First-principles data

Crystal  Space group  Case  Functional  Result  experiment
hexagonal Mn4GeC2As  P-6m2  -  PBEsol+DMFT  electronic heat capacity coefficient γ 82.88 mJ/(mol K²)  -
cubic LiZrIrNi  F-43m  -  PBEsol+DMFT  electronic heat capacity coefficient γ 2.296 mJ/(mol K²)  -
monoclinic Mg3Pt4Al7  C2/m  -  r2SCAN  energy above hull 103 meV/atom; cohesive energy 4.53 eV/atom; states at Fermi level 0.32 per eV per atom; unenhanced Sommerfeld coefficient 10.5 mJ/(mol K²); density 7.29 g/cm³; formation energy with spin-orbit coupling -0.736 eV/atom  -
rhombohedral NiSe  R-3m  freestanding sheet, layer count 4  PBEsol+DMFT  electronic heat capacity coefficient γ 4.590 mJ/(mol K²)  -
tetragonal LaZn2Sn2  I4/mmm  -  r2SCAN  energy above hull 53 meV/atom; cohesive energy 3.12 eV/atom; states at Fermi level 0.24 per eV per atom; unenhanced Sommerfeld coefficient 2.85 mJ/(mol K²); density 7.16 g/cm³; formation energy with spin-orbit coupling -0.438 eV/atom  -
orthorhombic TaNb2  Cmmm  -  r2SCAN  energy above hull 5 meV/atom; cohesive energy 6.94 eV/atom; states at Fermi level 1.34 per eV per atom; unenhanced Sommerfeld coefficient 9.51 mJ/(mol K²); density 11.26 g/cm³; formation energy with spin-orbit coupling 0.001 eV/atom  -
cubic Mn17Fe12  I-43m  -  a learned potential, harmonic, at constant volume, without any electrons' part, on a structure that the potential relaxed and DFT didn't  harmonic heat capacity at 298 K by a learned potential 664 J/(mol K)  -
SrAgBi2  P4/nmm  -  r2SCAN+rVV10  energy above hull 52 meV/atom; cohesive energy 3.04 eV/atom; states at Fermi level 0.54 per eV per atom; unenhanced Sommerfeld coefficient 5.12 mJ/(mol K²); density 8.77 g/cm³; formation energy with spin-orbit coupling -0.516 eV/atom  -
tetragonal Pd6BiSb  P4/mmm  -  r2SCAN  energy above hull 55 meV/atom; cohesive energy 3.96 eV/atom; states at Fermi level 0.88 per eV per atom; unenhanced Sommerfeld coefficient 16.72 mJ/(mol K²); density 11.98 g/cm³; formation energy with spin-orbit coupling -0.250 eV/atom  -
trigonal Ti6Ta2Mo  P-3  -  r2SCAN  energy above hull 78 meV/atom; cohesive energy 5.49 eV/atom; states at Fermi level 0.96 per eV per atom; unenhanced Sommerfeld coefficient 20.43 mJ/(mol K²); density 8.02 g/cm³; formation energy with spin-orbit coupling 0.024 eV/atom  -
rhombohedral CaBi2MnO6  R3  -  r2SCAN+U  isochoric heat capacity (50 K) 43 J/(mol K); isochoric heat capacity (100 K) 93 J/(mol K); isochoric heat capacity (200 K) 166 J/(mol K); isochoric heat capacity (298 K) 202 J/(mol K); isochoric heat capacity (600 K) 236 J/(mol K); isochoric heat capacity (1000 K) 244 J/(mol K)  -
trigonal Hf4NbS8Te2  P3m1  +1% [11-20] uniaxial strain  PBEsol+DMFT  electronic heat capacity coefficient γ 12.69 mJ/(mol K²)  -
α-quartz SiO2  P3_221  pressurized to 4.5 GPa  PBEsol  lowest optical phonon at the zone centre (negative if imaginary) 142.8 cm⁻¹; mean linear thermal expansion coefficient at 300 K 7.269 10⁻⁶/K; thermal expansion coefficient across the c axis at 300 K 8.814 10⁻⁶/K; thermal expansion coefficient along the c axis at 300 K 4.180 10⁻⁶/K; mean Grüneisen parameter at 300 K 0.560; heat capacity at constant pressure at 300 K 44.46 J/(mol K)  SiO2 (low quartz (α), P3121) at ambient pressure: heat capacity = 44.39 J/(mol K) (298 K); SiO2 (low quartz, P3121) at ambient pressure: linear thermal expansion coefficient = 14.2 10⁻⁶/K (in the basal plane, 273 to 393 K), linear thermal expansion coefficient = 14 10⁻⁶/K (along c, 273 to 833 K); SiO2 (quartz, P3121): Grüneisen parameter = 0.653 (from expansion, bulk sound velocity and Cp at atmospheric pressure); SiO2 (quartz, P3121) at ambient pressure: linear thermal expansion coefficient = 14 10⁻⁶/K (293 to 473 K)
monoclinic CuP2MoSe6  C2/m  -  PBEsol+DMFT  electronic heat capacity coefficient γ 18.25 mJ/(mol K²)  -
tetragonal Ni2Pt9Ag  P4/mmm  -  r2SCAN  energy above hull 33 meV/atom; cohesive energy 5.33 eV/atom; states at Fermi level 1.15 per eV per atom; unenhanced Sommerfeld coefficient 32.6 mJ/(mol K²); density 18.61 g/cm³; formation energy with spin-orbit coupling -0.040 eV/atom  -
SrAg2VS4  I222  -  r2SCAN  energy above hull 50 meV/atom; cohesive energy 4.02 eV/atom; states at Fermi level 0.31 per eV per atom; unenhanced Sommerfeld coefficient 5.92 mJ/(mol K²); density 4.52 g/cm³  -
rhombohedral Cr2AlC  R-3m  -  r2SCAN  energy above hull 55 meV/atom; cohesive energy 4.62 eV/atom; states at Fermi level 0.33 per eV per atom; unenhanced Sommerfeld coefficient 3.12 mJ/(mol K²); density 5.00 g/cm³  Cr2AlC (Cr2AlC type, P63/mmc): Sommerfeld coefficient = 15.12 mJ/(mol K²) (specific heat); Cr2AlC (P63/mmc): density = 5.24 g/cm³ (theoretical density from lattice parameters)
orthorhombic ErCuP2  Pnma  -  r2SCAN  energy above hull 12 meV/atom; states at Fermi level 0.12 per eV per atom; unenhanced Sommerfeld coefficient 1.16 mJ/(mol K²); density 7.34 g/cm³  -
Sm4MgRh  F-43m  -  r2SCAN  states at Fermi level 0.70 per eV per atom; unenhanced Sommerfeld coefficient 9.90 mJ/(mol K²); density 7.14 g/cm³  -
tetragonal Ca2MnRh4As3  P-4m2  -  r2SCAN  energy above hull 24 meV/atom; cohesive energy 4.61 eV/atom; states at Fermi level 0.44 per eV per atom; unenhanced Sommerfeld coefficient 10.4 mJ/(mol K²); density 7.28 g/cm³  -
monoclinic Ba5Mg  C2/m  -  r2SCAN  energy above hull 7 meV/atom; cohesive energy 2.00 eV/atom; states at Fermi level 0.94 per eV per atom; unenhanced Sommerfeld coefficient 13.32 mJ/(mol K²); density 3.34 g/cm³  -
CuAu6Sn  C2/m  -  r2SCAN  energy above hull 65 meV/atom; cohesive energy 3.45 eV/atom; states at Fermi level 0.26 per eV per atom; unenhanced Sommerfeld coefficient 4.80 mJ/(mol K²); density 16.08 g/cm³; formation energy with spin-orbit coupling 0.017 eV/atom  -
CdAs2  I4122  -  PET-OMAD-S (machine-learned potential)  mean linear thermal expansion coefficient at 300 K 7.137 10⁻⁶/K; mean Grüneisen parameter at 300 K 0.532; heat capacity at constant pressure at 300 K 71.79 J/(mol K); entropy at 298.15 K 121.59 J/(mol K)  -
LaCuO2  P63/mmc  -  r2SCAN  isochoric heat capacity (50 K) 23.6 J/(mol K); isochoric heat capacity (100 K) 47.2 J/(mol K); isochoric heat capacity (200 K) 72.4 J/(mol K); isochoric heat capacity (298 K) 84.0 J/(mol K); isochoric heat capacity (600 K) 94.8 J/(mol K); isochoric heat capacity (1000 K) 98.0 J/(mol K)  -
Ca3Pt8Cu  R3m  -  r2SCAN  energy above hull 48 meV/atom; cohesive energy 5.40 eV/atom; states at Fermi level 0.61 per eV per atom; unenhanced Sommerfeld coefficient 17.2 mJ/(mol K²); density 13.32 g/cm³; formation energy with spin-orbit coupling -0.746 eV/atom  -
monoclinic HfZr2PdNi3As4  Pm  -  PBEsol+DMFT  electronic heat capacity coefficient γ 4.28 mJ/(mol K²)  -
tetragonal ordered BaGa3.5Al0.5  P-4m2  -  r2SCAN  energy above hull 4 meV/atom; cohesive energy 3.24 eV/atom; states at Fermi level 0.23 per eV per atom; unenhanced Sommerfeld coefficient 2.70 mJ/(mol K²); density 5.86 g/cm³  -
rhombohedral Fe3Zn  R-3m  -  PBEsol+DMFT  electronic heat capacity coefficient γ 26.240 mJ/(mol K²)  -
Ag4CuF5  I4/m  -  r2SCAN  energy above hull 12 meV/atom; cohesive energy 3.24 eV/atom; states at Fermi level 0.16 per eV per atom; unenhanced Sommerfeld coefficient 3.8 mJ/(mol K²); density 6.97 g/cm³  -
trigonal SrLa2Se3  P-3m1  -  r2SCAN+rVV10  energy above hull 18 meV/atom; cohesive energy 5.38 eV/atom; states at Fermi level 0.39 per eV per atom; unenhanced Sommerfeld coefficient 5.46 mJ/(mol K²); density 5.79 g/cm³  -
hexagonal TiTa3B8  P6/mmm  -  r2SCAN, quasi-harmonic to first order, at constant pressure, with the electrons' part, if any  heat capacity at constant pressure at 300 K by r2SCAN 198 J/(mol K)  -
monoclinic TaCo2B  P2_1/c  -  r2SCAN  energy above hull 27 meV/atom; cohesive energy 6.33 eV/atom; states at Fermi level 0.34 per eV per atom; unenhanced Sommerfeld coefficient 3.20 mJ/(mol K²); density 12.04 g/cm³; formation energy with spin-orbit coupling -0.435 eV/atom  -